{"compound": "rhombohedral AlAuCdO4", "space_group": "R3m", "method": "GGA-PBE", "volume of the conventional unit cell (hexagonal axes) [Å³]": 272.3, "number of atoms in the cell": 21}
{"compound": "monoclinic N6Nb2TiZr3", "space_group": "Pm", "method": "PET-OMAD-S (machine-learned potential)", "volume of the conventional unit cell [Å³]": 131.5, "number of formula units Z": 1}
{"compound": "orthorhombic AsGeMgSb", "space_group": "I2_12_12_1", "method": "GGA-PBEsol", "volume of the conventional unit cell [Å³]": 441.6, "number of atoms in the cell": 16, "volume per atom [Å³]": 27.60}
{"compound": "orthorhombic Cu2HgSe4Sn", "space_group": "Amm2", "method": "GGA-PBEsol", "volume of the conventional unit cell (16 atoms) [Å³]": 390.7}
{"compound": "CsCu3Te2", "space_group": "P-3m1", "method": "r2SCAN+rVV10", "volume of the conventional unit cell [Å³]": 198.1, "number of formula units Z": 1}
{"compound": "rhombohedral HfMg4O12W2", "space_group": "R-3", "method": "r2SCAN meta-GGA", "volume of the conventional unit cell (hexagonal axes, 57 atoms) [Å³]": 610.5}
{"compound": "C14 HfMn2", "method": "revPBE+D3", "volume of the conventional unit cell (Z = 4) [Å³]": 164.5}
{"compound": "tetragonal MnNi5", "space_group": "P4/mmm", "method": "GGA-PBEsol", "remark": "not the ground state", "volume of the conventional unit cell [Å³]": 62.05, "number of formula units Z": 1}
{"compound": "tetragonal Ca2ScSi2", "space_group": "P4/mbm", "method": "r2SCAN meta-GGA", "volume of the conventional unit cell (Z = 2) [Å³]": 238.9, "volume per atom [Å³]": 23.89}
{"compound": "monoclinic C5HfTi5", "space_group": "C2/m", "method": "r2SCAN meta-GGA", "volume of the conventional unit cell [Å³]": 254.5, "number of formula units Z": 2, "volume per atom [Å³]": 11.57}
{"compound": "YSn", "space_group": "P21/m", "method": "MACE-MPA-0 (machine-learned potential)", "volume of the conventional unit cell (4 atoms) [Å³]": 110.6}
{"compound": "beta-hafnium nitride chloride", "method": "r2SCAN+rVV10", "volume of the conventional unit cell (hexagonal axes, 18 atoms) [Å³]": 304.0}
{"compound": "SrAl2Ge2O8", "space_group": "C2/c", "method": "r2SCAN meta-GGA", "volume of the conventional unit cell (Z = 8) [Å³]": 1508}
{"compound": "Mn2Co3Au3", "space_group": "Pmmm", "method": "r2SCAN meta-GGA", "volume of the conventional unit cell [Å³]": 114.8, "number of atoms in the cell": 8}
{"compound": "TiSe2", "space_group": "R-3m", "method": "rev-vdW-DF2", "volume of the conventional unit cell (hexagonal axes) [Å³]": 200.4, "number of atoms in the cell": 9, "volume per atom [Å³]": 22.27}
{"compound": "trigonal HgMg3Mn2Se6", "space_group": "P3m1", "method": "r2SCAN meta-GGA", "remark": "not the ground state", "volume of the conventional unit cell (12 atoms) [Å³]": 319.6, "volume per atom [Å³]": 26.63}
{"compound": "MgPtGa", "space_group": "I4mm", "method": "MS0", "volume of the conventional unit cell [Å³]": 93.10, "number of atoms in the cell": 6}
{"compound": "KPt2AgAu2", "space_group": "Cmmm", "method": "r2SCAN meta-GGA", "volume of the conventional unit cell [Å³]": 247.3, "number of formula units Z": 2}
{"compound": "monoclinic AlCsTe2", "space_group": "C2/c", "method": "r2SCAN meta-GGA", "volume of the conventional unit cell (Z = 4) [Å³]": 674.1}
{"compound": "orthorhombic NdSbSe", "space_group": "Pnma", "method": "r2SCAN meta-GGA", "volume of the conventional unit cell (12 atoms) [Å³]": 325.9}
{"compound": "tetragonal HfO8TaZr2", "space_group": "P-4m2", "method": "SevenNet-0 (machine-learned potential)", "volume of the conventional unit cell [Å³]": 136.2, "number of atoms in the cell": 12}
{"compound": "orthorhombic GePt2Si", "space_group": "Pmn2_1", "method": "GGA-PBE", "volume of the conventional unit cell [Å³]": 128.9, "number of formula units Z": 2}
{"compound": "Tb6Co2Ga", "space_group": "Immm", "method": "r2SCAN meta-GGA", "volume of the conventional unit cell (Z = 4) [Å³]": 882.4, "volume per atom [Å³]": 24.51}
{"compound": "Heusler Ag2LiSn", "method": "RPBE", "volume of the conventional unit cell (16 atoms) [Å³]": 306.4, "volume per atom [Å³]": 19.15}
{"compound": "tetragonal Cu4Nb", "space_group": "I4/m", "method": "GGA-PBEsol", "volume of the conventional unit cell (Z = 2) [Å³]": 126.5}
{"compound": "orthorhombic CaF7Fe2Li", "space_group": "Imma", "method": "PBE+U", "volume of the conventional unit cell [Å³]": 571.6, "number of atoms in the cell": 44}
{"compound": "trigonal GaNaP2Se6", "space_group": "P-31c", "method": "r2SCAN+rVV10", "volume of the conventional unit cell (20 atoms) [Å³]": 487.0}
{"compound": "tetragonal S4SnZr", "space_group": "I-4m2", "method": "GGA-PBE", "volume of the conventional unit cell (Z = 2) [Å³]": 317.1}
{"compound": "trigonal MnO6SSr", "space_group": "P312", "method": "MACE-MPA-0+D3(BJ) (machine-learned potential)", "volume of the conventional unit cell [Å³]": 108.0, "number of formula units Z": 1}
{"compound": "tetragonal CdCu2O4Sn", "space_group": "P4mm", "method": "r2SCAN+rVV10", "volume of the conventional unit cell (8 atoms) [Å³]": 108.6, "volume per atom [Å³]": 13.57}
{"compound": "monoclinic Pb7Pt2Sn", "space_group": "Cm", "method": "PET-OMAD-S (machine-learned potential)", "volume of the conventional unit cell (20 atoms) [Å³]": 529.0}
{"compound": "monoclinic F4K2Li", "space_group": "C2/m", "method": "r2SCAN meta-GGA", "volume of the conventional unit cell (14 atoms) [Å³]": 201.3, "volume per atom [Å³]": 14.38}